DFT results

According to r2SCAN+rVV10, Sc₂MgTe₂I₄ (#12) has a volume of 33.9 Å³ per atom.
According to DFT (PBEsol), Pd2In3 (P-3m1) has a volume of 19.6 Å³ per atom.